First-principles data

Within r2SCAN meta-GGA, Th2SnN2Br (#139) is found to have a density of 8.43 g/cm³, an energy above competing phases of 22 meV/atom, a cohesive energy of 6.12 eV/atom and a states at Fermi level of 0.12 per eV per atom. Within DFT (PBE), sodium bismuth disulfide (NaBiS2) (#141) is found to have a density of 5.13 g/cm³, an energy above competing phases of 26 meV/atom and a cohesive energy of 3.17 eV/atom. CaZrBi (#129) was studied in r2SCAN meta-GGA, where its density equals 6.75 g/cm³, its energy above competing phases equals 7 meV/atom, its cohesive energy equals 4.07 eV/atom and its states at Fermi level equals 0.27 per eV per atom. Within DFT (PBEsol), WVN (#129) is found to have a density of 12.67 g/cm³, a mean distance to the nearest neighbour of 2.091 Å, a lattice constant a of 2.969 Å, a lattice constant c of 7.399 Å and a mean distance from the W site to its 5 nearest neighbours of 2.161 Å. LuBC (#63) was studied in DFT (PBE), where its density equals 9.17 g/cm³, its energy above competing phases equals 37 meV/atom, its cohesive energy equals 6.56 eV/atom and its states at Fermi level equals 0.17 per eV per atom. When Y2Co17 (phase not stated) is measured, the density is 8.03 g/cm³. Y2Co17 (R-3m) was studied in r2SCAN meta-GGA, where its density equals 8.21 g/cm³, its energy above competing phases equals -16 meV/atom, its cohesive energy equals 4.73 eV/atom and its states at Fermi level equals 0.89 per eV per atom. Within r2SCAN meta-GGA, NaCoS2 (Fd-3m) is found to have a density of 3.88 g/cm³, an energy above competing phases of 60 meV/atom and a cohesive energy of 3.70 eV/atom. LiAuF2 (#194) was studied in r2SCAN meta-GGA, where its density equals 8.42 g/cm³ and its cohesive energy equals 3.68 eV/atom. La4BiO4Br (#65) was studied in r2SCAN meta-GGA, where its density equals 6.70 g/cm³, its energy above competing phases equals -51 meV/atom and its cohesive energy equals 6.23 eV/atom. Experimentally, NaSbS2 (β, NaCl type, high-temperature modification, Fm-3m) has a density of 3.6 g/cm³ (X-ray density). sodium metathioantimonite (NaSbS2) (#13) was studied in DFT (PBE), where its density equals 3.65 g/cm³, its energy above competing phases equals 37 meV/atom and its cohesive energy equals 3.13 eV/atom. Within r2SCAN meta-GGA, GdCo2RuB2 (#65) is found to have a density of 9.38 g/cm³, an energy above competing phases of 35 meV/atom, a cohesive energy of 5.77 eV/atom and a states at Fermi level of 0.46 per eV per atom. InAlSiO4 (#33) was studied in r2SCAN meta-GGA, where its density equals 3.66 g/cm³ and its cohesive energy equals 5.82 eV/atom. Measurements on PbZrF6 (Cmme) find a density of 5.9 g/cm³. Within DFT (PBE), lead hexafluorozirconate (PbZrF6) (#67) is found to have a density of 5.82 g/cm³, an energy above competing phases of -28 meV/atom and a cohesive energy of 5.25 eV/atom. MnCoZnGe (#216) was studied in r2SCAN meta-GGA, where its density equals 8.27 g/cm³, its energy above competing phases equals 251 meV/atom, its cohesive energy equals 3.26 eV/atom and its states at Fermi level equals 0.32 per eV per atom. As measured, ThPb3 (Pm-3m) has a density of 12.31 g/cm³ (L12, X-ray density, X-ray powder diffraction). Within r2SCAN+rVV10, ThPb3 (#221) is found to have a density of 12.32 g/cm³, an energy above competing phases of -9 meV/atom, a cohesive energy of 4.25 eV/atom and a states at Fermi level of 0.74 per eV per atom. In the lab, Co(OH)3 (phase not stated) shows a density of 4.46 g/cm³. Within r2SCAN+rVV10, CoO(OH)·H2O (#8) is found to have a density of 3.75 g/cm³ and a cohesive energy of 4.08 eV/atom. Within r2SCAN+rVV10, GdMoO4Cl (C2/m) is found to have a density of 4.77 g/cm³ and a cohesive energy of 6.02 eV/atom. NbSeS2 (P-1) was studied in r2SCAN+rVV10, where its density equals 4.87 g/cm³, its energy above competing phases equals 35 meV/atom and its cohesive energy equals 4.79 eV/atom. Within rev-vdW-DF2, Tl2PtBr4 (I4/mmm) is found to have a density of 6.45 g/cm³ and an energy above competing phases of 53 meV/atom. Zn2(NH2)F3 (#8) was studied in DFT (PBEsol), where its density equals 3.54 g/cm³. Within r2SCAN meta-GGA, CoMnS2 (P-3m1) is found to have a density of 4.68 g/cm³ and a cohesive energy of 4.18 eV/atom. In the lab, BaCoF4 (Cmc21) shows a density of 4.98 g/cm³ (single crystal). BaCoF4 (#88) was studied in r2SCAN+U, where its density equals 4.51 g/cm³. Nb2CS2 (#194) was studied in DFT (PBE), where its density equals 4.74 g/cm³, its energy above competing phases equals 38 meV/atom, its cohesive energy equals 6.48 eV/atom and its states at Fermi level equals 0.17 per eV per atom. Measurements on Li5GeN3 (cubic, Ia-3) find a density of 2.95 g/cm³. Within DFT (PBEsol), Li5GeN3 (#44) is found to have a density of 3.07 g/cm³.